Computed values

Task: estimate the the Boltzmann equation for a metal (r²SCAN, scaled by Ziman's formula, with PBEsol's spin-orbit correction) result for ScIn2Te4 in R-3m.
Answer: phonon-limited electrical resistivity at 77 K from the Ziman formula 43.17 micro-ohm cm